| compound | space group | method | result |
|---|---|---|---|
| nissonite (Cu2Mg2(PO4)2(OH)2·5H2O) | - | r2SCAN+U+rVV10 | mean net atomic charge of Cu from Bader analysis 1.27 e; mean net atomic charge of Mg from Bader analysis 1.78 e; mean net atomic charge of H from Bader analysis 0.63 e; mean net atomic charge of P from Bader analysis 3.87 e; mean net atomic charge of O from Bader analysis -1.43 e |
| C6H16N4O6 | P2_1/c | r2SCAN+rVV10 | mean net atomic charge of C from Bader analysis 0.18 e; mean net atomic charge of H from Bader analysis 0.18 e; mean net atomic charge of O from Bader analysis -0.58 e; mean net atomic charge of N from Bader analysis -0.12 e |
| Cu3Au5 | Cmmm | r2SCAN | mean net atomic charge of Cu from Bader analysis 0.39 e; mean net atomic charge of Au from Bader analysis -0.23 e |
| SrNbF7 | P21/m | r2SCAN | mean net atomic charge of Sr from Bader analysis 1.78 e; mean net atomic charge of Nb from Bader analysis 3.16 e; mean net atomic charge of F from Bader analysis -0.71 e |
| Ga4Sb2O9 | Pbam | r2SCAN | mean net atomic charge of Ga from Bader analysis 2.00 e; mean net atomic charge of Sb from Bader analysis 1.97 e; mean net atomic charge of O from Bader analysis -1.33 e |
| As2Te3O11 | P-1 | r2SCAN+rVV10 | mean net atomic charge of As from Bader analysis 2.85 e; mean net atomic charge of Te from Bader analysis 2.53 e; mean net atomic charge of O from Bader analysis -1.21 e |
| 2H-AuAlO2 | P6_3/mmc | r2SCAN | mean net atomic charge of Au from Bader analysis 0.44 e; mean net atomic charge of Al from Bader analysis 2.58 e; mean net atomic charge of O from Bader analysis -1.51 e |
| Nb3Ni2 | I4/mmm | r2SCAN | mean net atomic charge of Nb from Bader analysis 0.43 e; mean net atomic charge of Ni from Bader analysis -0.65 e |
| HfCd | P4/nmm | r2SCAN | mean net atomic charge of Hf from Bader analysis 0.47 e; mean net atomic charge of Cd from Bader analysis -0.40 e |
| Zr3TiN4 | R-3m | r2SCAN | mean net atomic charge of Zr from Bader analysis 1.99 e; mean net atomic charge of Ti from Bader analysis 1.80 e; mean net atomic charge of N from Bader analysis -1.94 e |
| Rb2CdU3S8 | R3m | r2SCAN+rVV10 | mean net atomic charge of Rb from Bader analysis 0.85 e; mean net atomic charge of Cd from Bader analysis 1.03 e; mean net atomic charge of U from Bader analysis 2.11 e; mean net atomic charge of S from Bader analysis -1.13 e |
| MgPdPtCu | F-43m | r2SCAN | mean net atomic charge of Mg from Bader analysis 1.62 e; mean net atomic charge of Pd from Bader analysis -0.62 e; mean net atomic charge of Pt from Bader analysis -1.21 e; mean net atomic charge of Cu from Bader analysis 0.21 e |
| Na3Sr2NbSe6 | C2/m | r2SCAN+rVV10 | mean net atomic charge of Na from Bader analysis 0.86 e; mean net atomic charge of Sr from Bader analysis 1.48 e; mean net atomic charge of Nb from Bader analysis 1.93 e; mean net atomic charge of Se from Bader analysis -1.24 e |
| TaNb6W3 | P2_1/m | r2SCAN | mean net atomic charge of Ta from Bader analysis -0.07 e; mean net atomic charge of Nb from Bader analysis 0.41 e; mean net atomic charge of W from Bader analysis -0.79 e |
| Hf | R-3m | r2SCAN | mean net atomic charge of Hf from Bader analysis 0.01 e |
| Rb2Ba6Sb5HO | I4/mcm | r2SCAN+rVV10 | mean net atomic charge of Rb from Bader analysis 0.74 e; mean net atomic charge of Ba from Bader analysis 1.31 e; mean net atomic charge of Sb from Bader analysis -1.42 e; mean net atomic charge of O from Bader analysis -1.45 e; mean net atomic charge of H from Bader analysis -0.75 e |